Calculated properties

compound  symmetry  case  theory  remark  result  observed
Pnma BaH2 (001)/P-3m1 La2O3 (0001) junction  -  -  r²SCAN+rVV10 with HSE06 band edges  -  valence band offset of BaH2 with respect to La2O3 0.99 eV  -
CuGeSiP3  #8  negative charge carriers (e⁻)  r²SCAN with spin–orbit coupling  The undoped crystal's own electrons and holes change the coefficient by 10 μV/K or more up to 10²⁰ per cm³ at 300 K, up to 10²⁰ at 600 K and up to 10²⁰ at 900 K, and the second set's often at heavier doping and lower temperature too. Those values hang on the overlap, and on giving electrons and holes the same relaxation time. r2SCAN can close a real gap. HSE06 gives these bands a gap of 0.37 eV  maximum PF/τ at 600 K with a Seebeck coefficient of at least 100 μV/K in magnitude 37 ×10¹⁰ W/(m K² s)  -
In3HfRh8  P3m1  on the lattice of Cd3HfRh8  DFT (r2SCAN)  -  average nearest-neighbor distance 2.685 Å; average of the 16 shortest interatomic distances from the In site 3.050 Å  -
Fddd TiSi2 (010) with a C2/m NbAs2 (001) overlayer  -  -  r²SCAN+rVV10  -  ideal work of separation (W_sep) 2.67 J m-2; shortest interatomic distance across the interface 2.44 Å; CPD -0.373 eV  -
ordered CuInTe0.5S1.5  #5  temperature: 300, mass of: Te, mass: 32.1  Boltzmann equation in r²SCAN, with Te's mass set to 32.1  -  orientation-averaged phonon thermal conductivity at 300 K from the Boltzmann transport equation using r²SCAN and a modified mass for one element 6.99 W m⁻¹ K⁻¹; largest principal value of the r2SCAN BTE lattice thermal conductivity tensor at 300 K with the mass of one element artificially altered 7.33 W m⁻¹ K⁻¹; lattice thermal conductivity along the least conductive direction at 300 K (BTE, r2SCAN, one element's atomic mass modified) 6.60 W m⁻¹ K⁻¹; ratio of κph along the most conductive direction to that along the least conductive at 300 K with one element assigned a different mass (Boltzmann transport, r²SCAN meta-GGA) 1.11; r2SCAN BTE isotope-pure κph at T = 300 K, averaged over directions, with one element assigned a different mass 7.02 W m⁻¹ K⁻¹; mean phonon Γ/ω at 300 K (r2SCAN BTE, atomic mass of one species altered) 2.02 %  -
2H-CuGaO2  P63/mmc  electrons  HSE06 with spin–orbit coupling  -  maximum power factor per unit relaxation time (PF/τ) at 300 K 2.8 ×10¹⁰ W/(m K² s); maximum power factor per unit relaxation time (PF/τ) at 600 K 8.3 ×10¹⁰ W/(m K² s)  -
BiInF4  I41/amd  -  DFT (r2SCAN)  -  mean Bader atomic volume of bismuth 17.3 Å3; mean Bader atomic volume of indium 26.3 Å3; mean Bader atomic volume of fluorine 14.8 Å3  -
Pb2V2O5(SeO3)2  #2  geometry optimized with r2SCAN  hybrid DFT (HSE06)  -  computed electronic band gap 3.66 eV  Pb2V2O5(SeO3)2 (triclinic): band gap 2.39 eV